DFT results

compound	space group	measured	theory	result
sphalerite (zinc(II) sulfide)	-	linear thermal expansion coefficient 6.6 10⁻⁶/K (zinc blende, 298 K)	r2SCAN	proportion of the positive part of the thermal expansion coefficient α at 300 K cancelled by phonons with Grüneisen parameter γ < 0, from the r2SCAN functional 9 %; fully quasi-harmonic mean linear thermal expansivity at T = 300 K computed with r2SCAN 7.3 ppm/K; r2SCAN mismatch in average coefficient of linear thermal expansion at 300 K against a target of 17 × 10⁻⁶/K 9.89 ppm/K
Ba₇Cl₂F₁₂	P-6	-	r2SCAN	proportion of the positive part of the thermal expansion coefficient α at 300 K cancelled by phonons with Grüneisen parameter γ < 0, from the r2SCAN functional 0.00 %; r2SCAN mismatch in average coefficient of linear thermal expansion at 300 K against a target of 17 × 10⁻⁶/K 5.3 ppm/K
BeB₂O₄	Cc	-	r2SCAN	proportion of the positive part of the thermal expansion coefficient α at 300 K cancelled by phonons with Grüneisen parameter γ < 0, from the r2SCAN functional 0.00 %; fully quasi-harmonic mean linear thermal expansivity at T = 300 K computed with r2SCAN 3.0 ppm/K